TaSn (P2₁3, No. 198) by PBEsol → volume of the unit cell (Z = 4) 156.3 Å³
LuCu2O4 (I41/a) by r2SCAN+U+rVV10 → volume of the unit cell (Z = 4) 292.0 Å³
Mg₄SSe₂Te (Pm, No. 6) by PET-OMat-S (machine-learned potential) → volume of the unit cell 220.7 Å³, number of formula units Z 1
TiCoNi₂Al₂ (Cmmm, No. 65) by PET-OMat-S (machine-learned potential) → volume of the unit cell 149.5 Å³, number of formula units Z 2, volume per atom 12.45 Å³
YInAlN₃ (P2₁, No. 4) by PBE → volume of the unit cell (Z = 2) 174.4 Å³
SbSe₂ (C2/m, No. 12) by rev-vdW-DF2 → volume of the unit cell 652.1 Å³, number of formula units Z 8
Ru₄Zn₂GaGe (P4/mmm, No. 123) by r2SCAN+D3(BJ)-ATM → volume of the unit cell 106.3 Å³, number of formula units Z 1
Cs₃AuO (Pm-3m, No. 221) by PBEsol → volume of the unit cell (Z = 1) 188.6 Å³
PaCl₄ (I4₁/amd, No. 141) by r2SCAN → volume of the unit cell 540.8 Å³, number of formula units Z 4, volume per atom 27.04 Å³
FeCo₃Ga₂ (P4/mmm, No. 123) by PBEsol → volume of the unit cell 68.03 Å³, number of formula units Z 1, volume per atom 11.34 Å³
rock-salt VN by LDA → volume of the unit cell (Z = 4) 66.16 Å³
kesterite Cu2ZnSnSe4 (I-4) by PBEsol+U → volume of the unit cell 359.7 Å³, number of atoms in the cell 16
spinel ZnGa₂O₄ by r2SCAN → volume of the unit cell 577.6 Å³, number of atoms in the cell 56
MnAu2F8 (P21/c) by r2SCAN+U → volume of the unit cell 324.3 Å³, number of atoms in the cell 22, volume per atom 14.74 Å³
In₄SiGe₃O₁₄ (R-3m, No. 166) by PBEsol → volume of the unit cell (hexagonal axes) 681.1 Å³, number of atoms in the cell 66, volume per atom 10.32 Å³
TaMoCo₅Cu (P4/mmm, No. 123) by PBEsol → volume of the unit cell (Z = 1) 92.12 Å³
BaRu₂Sb₂ (I4/mmm, No. 139) by r2SCAN → volume of the unit cell (Z = 2) 246.4 Å³
MoPtAl₂ (P4/mmm, No. 123) by r2SCAN → volume of the unit cell 58.34 Å³, number of formula units Z 1
Y₆N₅ (C2/m, No. 12) by r2SCAN → volume of the unit cell (22 atoms) 357.3 Å³
WGe₂ (I4/mmm, No. 139) by PBEsol → volume of the unit cell (6 atoms) 89.49 Å³
Ba₃Sc₂O₆ (I4/mmm, No. 139) by SevenNet-l3i5 (machine-learned potential) → volume of the unit cell 381.0 Å³, number of formula units Z 2, volume per atom 17.32 Å³
RbIBr₂ (R-3m, No. 166) by r2SCAN+D3(BJ)-ATM → volume of the unit cell (hexagonal axes, Z = 3) 444.1 Å³
Bi₂O₂Se (R3m, No. 160) by rev-vdW-DF2 → volume of the unit cell (hexagonal axes) 302.0 Å³, number of atoms in the cell 15
zircon-type ScPO₄ by PET-OMAD-S (machine-learned potential) → volume of the unit cell (24 atoms) 251.2 Å³
MgNi₂Si₃ (I4/mmm, No. 139) by r2SCAN → volume of the unit cell (24 atoms) 340.3 Å³, volume per atom 14.18 Å³
TaWSe₂Te₂ (P3m1, No. 156) by rev-vdW-DF2 → volume of the unit cell 142.6 Å³, number of formula units Z 1, volume per atom 23.77 Å³
BaAu₂Ga₂ (I4/mmm, No. 139) by HSE12 → volume of the unit cell (Z = 2) 234.8 Å³, volume per atom 23.48 Å³
PtCu₃ (P4/mmm, No. 123) by PET-OMat-S (machine-learned potential) → volume of the unit cell (Z = 1) 51.16 Å³
Th₂Hf₃ (Pbcm, No. 57) by r2SCAN → volume of the unit cell (40 atoms) 1061 Å³
cubic SrTiO₃ by SevenNet-l3i5+D3(BJ) (machine-learned potential) → volume of the unit cell 60.08 Å³, number of atoms in the cell 5
Ti2Cl3Br3 (Cm) by PBE+D3(BJ) → volume of the unit cell 397.6 Å³, number of formula units Z 2
AlP2N3 (P-3m1) by rev-vdW-DF2 → volume of the unit cell (Z = 2) 149.3 Å³, volume per atom 12.44 Å³